tetragonal Rb₂Ag₂HfTe₄ (space group P4₂/mcm)
functional: r2SCAN
M_tot: 0.00 μB per formula unit

cubic Ag₈Sb₆O₁₉ (space group I23)
functional: r2SCAN
M_tot: 0.00 μB per formula unit

LiRhO2 (space group Fd-3m)
functional: r2SCAN
M_tot: 0.00 μB per formula unit

monoclinic KCo₂O₄ (space group P2₁/m)
functional: r2SCAN+rVV10
remark: the magnetic order is undecided
M_tot: 1.00 μB per formula unit

Li2ZnGa2 (space group R-3m)
functional: r2SCAN
M_tot: 0.00 μB per formula unit

orthorhombic MgMn₂Au₂Sn (space group Imm2)
functional: r2SCAN
remark: not the ground state
M_tot: 8.49 μB per formula unit

trigonal PbMnZnF₆ (space group P312)
functional: B3LYP
remark: another spin order may be lower
M_tot: 5.00 μB per formula unit

cubic Fe₇Al (space group Fm3̄m)
functional: r2SCAN
M_tot: 18.71 μB per formula unit

monoclinic Mg₁₃Cd₂Zn₃Ni₃O₂₁ (space group Cm)
functional: r2SCAN+U
remark: the magnetic order is undecided
M_tot: 6.00 μB per formula unit

Pr2IrZn (space group P21/m)
functional: r2SCAN
remark: 4f moments left out
M_tot: 0.00 μB per formula unit

trigonal TlNiInF₆ (space group P312)
functional: TPSS
M_tot: 2.00 μB per formula unit

tetragonal Co₆Pd (space group I4/mmm)
functional: r2SCAN+rVV10
remark: another spin order may be lower
M_tot: 11.60 μB per formula unit

monoclinic SnNbO₃ (space group C2/c)
functional: r2SCAN+rVV10
M_tot: 0.00 μB per formula unit

tetragonal RuCu₄Ni₄ (space group I4/mmm)
functional: HSE06
remark: another spin order may be lower
M_tot: 5.28 μB per formula unit

hexagonal LiMo₂N₃ (space group P6₃/mmc)
functional: r2SCAN
M_tot: 0.00 μB per formula unit

triclinic Ca₁₂Ti₁₁Sn(BO₃)₂₄ (space group P1̄)
functional: r2SCAN
M_tot: 0.00 μB per formula unit